* trigonal Cu2TiP2 (P-3m1): DFT-r2SCAN conventional cell volume (5 atoms) 71.27 Å³, volume per atom 14.25 Å³
* L12 Pt3Pb (Pm-3m): revTPSS unit-cell volume 66.92 Å³, number of atoms in the cell 4
* orthorhombic CN (Pnnm): DFT-r2SCAN conventional cell volume (Z = 4) 49.20 Å³
* dwornikite (NiSO4·H2O): r2SCAN+rVV10 unit cell volume (36 atoms) 334.4 Å³, volume per atom 9.290 Å³
* monoclinic Cs2PuSe3 (C2/c): r2SCAN+rVV10 unit cell volume (24 atoms) 960.0 Å³
* antifluorite dilithium sulfide: DFT-r2SCAN unit cell volume 186.7 Å³, number of formula units Z 4
* monoclinic CdMnSSe (Cm): SevenNet-0 (machine-learned potential) unit cell volume (16 atoms) 416.2 Å³
* monoclinic Hf3Ni2Si3Ge (Cm): DFT-r2SCAN conventional cell volume 272.4 Å³, number of formula units Z 2